| Compound | Space group | Functional | Volume of the conventional unit cell [Å³] | Number of atoms in the cell |
|---|---|---|---|---|
| tetragonal FeAu | P4/mmm, #123 | r2SCAN | 30.12 | 2 |